Computed values

C3H6ClNO (P21/c, no. 14)
functional: r²SCAN+rVV10
46 component of the elastic stiffness tensor in Voigt notation: 1.2 GPa

Sn3STe2 (Cm, no. 8)
functional: HISS
volume: 30.5 Å^3/atom

Li4ON2 (Imm2, no. 44)
functional: DFT (r2SCAN)
enthalpy of formation: -0.91 eV per atom

C18H26K2N2O4S4 (P-1), electrons
functional: HSE06 + SOC
max. power factor/τ (T = 300 K): 7.6 ×10¹⁰ W/(m K² s)
max. power factor/τ (T = 600 K): 7.4 ×10¹⁰ W/(m K² s)
max. power factor/τ (T = 900 K): 7.1 ×10¹⁰ W/(m K² s)

Li3NbO4 (I-43m), Sn substituting for Nb, 1 in 4
functional: DFT (LDA)
net spin magnetic moment per cell: 0.998 Bohr magnetons
largest single-site spin moment (m_max): 0.119 Bohr magnetons

ScAgP2Se6, Bi substituting for Se in a sheet, 1 in 18
functional: hybrid DFT (HSE06)
remark: doubtful
work function: 5.07 eV

KPrF4 (Pnma, no. 62)
functional: DFT (r2SCAN)
highest polar LO phonon frequency: 428 cm⁻¹

NaLi3ZrSe2S2 (Cmm2, no. 35)
functional: DFT-PBEsol
enthalpy of formation: -1.25 eV per atom

orthorhombic perovskite LaGaO3
functional: hybrid DFT (HSE06)
remark: without LO-TO splitting
highest Γ-point phonon frequency: 709 cm⁻¹

Sc3Rh7P4 (C2/m)
functional: DFT (r2SCAN)
reflectance at 450 nm: 48 %
reflectance at 550 nm: 52 %
reflectance at 633 nm: 52 %
reflectance at 650 nm: 52 %

WMo2Se4Te2 (P3m1, no. 156)
functional: r²SCAN+D3(BJ)
orientationally averaged effective hole mass (harmonic average): 0.915 m0

ThFe4P12 (Im-3, no. 204)
functional: r²SCAN + SOC
remark: The undoped crystal's own electrons and holes change the coefficient by 10 μV/K or more up to 10¹⁸ per cm³ at 900 K, and the second set's often at heavier doping and lower temperature too. Those values hang on the gap, and on giving electrons and holes the same relaxation time. r2SCAN usually makes a gap too narrow. HSE06 gives these bands a gap of 1.05 eV
ratio of electrical conductivity to relaxation time at 600 K without doping: 0.0051 ×10¹⁸ per Ω m s
ratio of electrical conductivity to relaxation time at 900 K without doping: 0.11 ×10¹⁸ per Ω m s